- TiV2Ru in F-43m: r2SCAN unit cell volume (16 atoms) 226.2 Å³
- Pd2AgCu3 in P4/mmm: HSE06 unit cell volume (Z = 1) 83.52 Å³, volume per atom 13.92 Å³
- K2Sc2As2O7 in P-3m1: r2SCAN+rVV10 unit cell volume 248.2 Å³, number of formula units Z 1
- Ca11Ga7 in Fm-3m: r2SCAN unit cell volume 4113 Å³, number of formula units Z 8